Computed values

B1 sodium hydride (210) surface, outermost layer a half-occupied layer of NaH, subsurface NaH by r2SCAN meta-GGA → filled surface states above valence top 0.11 eV, tensile surface stress averaged over directions 0.3 N/m
orthorhombic Cs<sub>2</sub>ZnBr<sub>4</sub> (cesium tetrabromozincate) [Pnma], (100) surface, outermost layer Br, subsurface Cs by r²SCAN+rVV10 → filled surface states above valence top 0.26 eV, tensile surface stress averaged over directions 0.2 N/m
Ca5(AsO4)3F [P-1], (100) surface, ending in half a plane of Ca over O by r2SCAN meta-GGA → filled surface states above valence top 0.15 eV, tensile surface stress averaged over directions 0.7 N/m
monoclinic strontium indium tantalum oxide Sr<sub>2</sub>InTaO<sub>6</sub> (31-1) surface [C2/m], outermost layer O, subsurface O and O by r2SCAN meta-GGA → filled surface states above valence top 0.86 eV, empty surface states below conduction bottom 0.68 eV, tensile surface stress averaged over directions 0.4 N/m